Computed values

## SnCrBiO6 (No. 102)
r2SCAN+U and HSE06 results
elastic stiffness C11: 235 GPa
elastic stiffness C12: 166 GPa
elastic stiffness C13: 137 GPa
elastic stiffness C33: 412 GPa
elastic stiffness C44: 95.0 GPa
elastic stiffness C66: 194 GPa

## FeNa3Se3 (No. 14)
r2SCAN results
elastic stiffness C44: 12.9 GPa
elastic stiffness C55: 14.1 GPa
elastic stiffness C66: 8.7 GPa
elastic stiffness C15: -0.2 GPa
elastic stiffness C25: -4.1 GPa
elastic stiffness C35: -1.7 GPa

## C6H14CuN4O12 (P-1)
r2SCAN+rVV10 results
elastic stiffness C44: 12.8 GPa
elastic stiffness C55: 17.9 GPa
elastic stiffness C66: 18.6 GPa
elastic stiffness C14: 0.6 GPa
elastic stiffness C15: -7.1 GPa
elastic stiffness C16: -23.5 GPa

## BaSrCu2Sb2 (P-3m1)
r2SCAN+rVV10 results
elastic stiffness C11: 120 GPa
elastic stiffness C12: 32.8 GPa
elastic stiffness C13: 29.0 GPa
elastic stiffness C33: 73.5 GPa
elastic stiffness C44: 34.3 GPa
elastic stiffness C14: 3.3 GPa

## C26H14F4I2N6 (P-1)
r2SCAN+rVV10 results
elastic stiffness C45: -2.7 GPa
elastic stiffness C46: -0.9 GPa
elastic stiffness C56: 3.6 GPa

## Ag3MnF7 (Cm)
r2SCAN+U results
elastic stiffness C44: 14.5 GPa
elastic stiffness C55: 14.4 GPa
elastic stiffness C66: 13.0 GPa
elastic stiffness C15: 11.5 GPa
elastic stiffness C25: -1.0 GPa
elastic stiffness C35: 5.4 GPa

## ordered Ba0.5Ca0.5LaTe2 (No. 10)
r2SCAN+rVV10 results
elastic stiffness C46: 19.2 GPa

## Y8CAs3Se4 (No. 166)
r2SCAN results
elastic stiffness C11: 161 GPa
elastic stiffness C12: 42.9 GPa
elastic stiffness C13: 54.2 GPa
elastic stiffness C33: 141 GPa
elastic stiffness C44: 67.4 GPa
elastic stiffness C14: -17.3 GPa

## LaNi2ZnAl4 (Immm)
r2SCAN results
elastic stiffness C44: 45.0 GPa
elastic stiffness C55: 59.5 GPa
elastic stiffness C66: 85.9 GPa

## Nb2MnTe4 (No. 12)
r2SCAN results
elastic stiffness C46: 0.3 GPa

## NbTiSi2Sb2 (No. 99)
r2SCAN results
elastic stiffness C11: 238 GPa
elastic stiffness C12: 75.8 GPa
elastic stiffness C13: 71.3 GPa
elastic stiffness C33: 245 GPa
elastic stiffness C44: 113 GPa
elastic stiffness C66: 128 GPa

## Ti3PN (No. 63)
r2SCAN results
elastic stiffness C11: 335 GPa
elastic stiffness C12: 140 GPa
elastic stiffness C13: 122 GPa
elastic stiffness C22: 274 GPa
elastic stiffness C23: 141 GPa
elastic stiffness C33: 419 GPa

## Ag9InAl2 (P4/mmm)
r2SCAN results
elastic stiffness C11: 116 GPa
elastic stiffness C12: 92.9 GPa
elastic stiffness C13: 99.6 GPa
elastic stiffness C33: 113 GPa
elastic stiffness C44: 50.1 GPa
elastic stiffness C66: 48.3 GPa

## C20H12CuN2O4 (No. 15)
r2SCAN+rVV10 results
elastic stiffness C44: 1.7 GPa
elastic stiffness C55: 1.6 GPa
elastic stiffness C66: 28.3 GPa
elastic stiffness C15: -1.7 GPa
elastic stiffness C25: -1.5 GPa
elastic stiffness C35: -1.2 GPa

## Mn4Nd8Ba5O21 (No. 87)
r2SCAN+U results
elastic stiffness C16: 4.3 GPa

## BiYI6 (No. 5)
r2SCAN+rVV10 results
elastic stiffness C46: -0.6 GPa